Calculated properties

crystal, symmetry, method, result
Li2Mn(AsO4)(CO3), #11, r2SCAN+U, DOS effective mass md* of the conduction band 5.2 m_e; NC (300 K) 3e+20 cm^-3; separation between the lowest conduction band and the next one of the same spin 0.00 eV; hole effective mass 9.5 m_e; effective hole mass for density of states calculations 14 m_e; effective density of states at the valence band edge at room temperature 1.3e+21 cm^-3
calcium yttrium copper sulfide CaYCuS3, #62, r2SCAN, DOS effective mass md* of the conduction band 0.94 m_e; NC (300 K) 2.3e+19 cm^-3; energy separation to the next conduction band 0.03 eV; hole effective mass 1.3 m_e; effective hole mass for density of states calculations 2.6 m_e; effective density of states at the valence band edge at room temperature 1e+20 cm^-3